formula & functional & energy from the start [eV] \\
\hline
Ge: germanium with 4 O and 1 Sn added, and 1 Ge removed, structure 14b71f & r²SCAN & -1.89 \\
TiN: the TiN(001) surface with 1 Al and 2 H added, structure 8b78b9 & PBEsol & -6.24 \\